DFT results

| Compound | Symmetry | Case | Method | Energy relative to the Imm2 order with 29% unlike pairs [meV/atom] |
|---|---|---|---|---|
| orthorhombic Mg2Zn5O7 (magnesium zinc oxide) | Imm2 | Imm2 order with 43% unlike pairs | rigid-ion Morse (force field) | -0.146 |